{"compound": "InSr2O4", "space_group": "No. 139", "method": "SevenNet-0 (machine-learned potential)", "unit cell volume (Z = 2) [Å³]": 224.7}
{"compound": "B-Ta2O5", "space_group": "C2/c", "method": "PET-OMat-S (machine-learned potential)", "unit cell volume (28 atoms) [Å³]": 346.7}
{"compound": "C10H8As3O6Ta", "space_group": "No. 5", "method": "r2SCAN+D3(BJ)-ATM", "unit cell volume (Z = 2) [Å³]": 758.9}
{"compound": "AuCu3-type Ga3Lu", "method": "r2SCANh", "unit cell volume (4 atoms) [Å³]": 72.16}